Computed values

PbCuTe2O7 [Pbcm] | DFT (r2SCAN) (remark: has imaginary modes; without LO-TO splitting) | highest zone-center phonon frequency: 794 cm-1
C14H13Ag2NO5P2 [P-1] | r²SCAN+rVV10 | energy above hull: 198 meV/atom | cohesive energy: 4.99 eV/atom | density: 2.30 g/cm³
Gd1 Mn1 O6 Te1 [No. 15] | r²SCAN+U | electron mass (at 29° from [101]): 2.3 m_e | electron mass (along b): 2.8 m_e | electron mass (at 5° from [10−1]): 8.8 m_e
Ag2 F6 Pt1 [No. 148] | WC | theoretical band gap: 2.2 eV
La2Ir3Ga5 [Ibam] | DFT (r2SCAN) | field gradient Vzz (La): 4.83 ×10²¹ V/m² | quadrupole coupling size (La): 24.1 MHz | highest NQR line (La): 5.16 MHz
Br1 Cs1 I1 [No. 8] | HISS (remark: doubtful) | mean electron effective mass: 0.55 m_e
Cs2LiYAt6 [Fm-3m] | r²SCAN shifted to the HSE06 gap + spin-orbit coupling | onset of direct absorption at 10 per μm: 3.17 eV | direct absorption at 589 nm: 0.00 per μm | efficiency of an ideal solar cell 0.5 μm thick by direct absorption: 5.2 %
Ba2 Ga5 Ge3 [No. 72] | DFT (r2SCAN) | colour CIELAB (L*): 79 | colour CIELAB (a*): -1 | colour CIELAB (b*): -4 | colour CIELAB (C*): 4
Cs2 Cu2 Ir1 O6 [No. 166] | DFT (r2SCAN) | nearest neighbours (Cu–O): 1.82 Å | nearest neighbours (Ir–O): 1.92 Å | nearest neighbours (Cs–O): 3.12 Å
gallium selenide [No. 12] | r²SCAN+rVV10 | rms displacement along one axis at 298 K (Ga): 0.113 Å | rms displacement along one axis at 298 K (Se): 0.110 Å
Rb2ZnGeCl6 [R-3] | hybrid DFT (HSE06) | theoretical band gap: 2.7 eV
Ni2 O6 Pd1 Ti1 [No. 146], evaluated at temperature T = 300 K | r²SCAN+U | cubic forces at classical thermal displacements percent of harmonic: 15 | four phonon percent of heat carrying phonons scattering: 4 | tunnelling percent of conductivity: 2